Formula & Space group & Functional & Result \\
\hline
PdIrTe3 & Cmc21 & PET-OMat-S (machine-learned potential) & volume of the conventional unit cell 475.1 Å³; number of formula units Z 4 \\
cubic perovskite CsCdF3 & Pm-3m & PBE+D3 & volume of the conventional unit cell (5 atoms) 94.52 Å³; volume per atom 18.90 Å³ \\
VFe5S8 & No. 6 & r2SCAN & volume of the conventional unit cell 217.0 Å³; number of formula units Z 1 \\
MnICl & No. 14 & r2SCAN+U+rVV10 & volume of the conventional unit cell (12 atoms) 352.9 Å³; volume per atom 29.41 Å³ \\